Simulation summary

Within r²SCAN, Nb2 Ni1 Si2 (C2/m, no. 12) is found to have an elastic constant C44 of 134 GPa, an elastic constant C55 of 118 GPa, an elastic constant C66 of 128 GPa, an elastic constant C15 of 15.5 GPa, an elastic constant C25 of -3.7 GPa and an elastic constant C35 of -1.6 GPa.